Computed values

orthorhombic BPd3 [Pnma, no. 62] by linear response in r²SCAN => dimensionless e-ph coupling constant 0.28
rhombohedral Al3GaZn3 [R-3, no. 148], spin-orbit: if heavy by linear response in r²SCAN => dimensionless e-ph coupling constant 0.58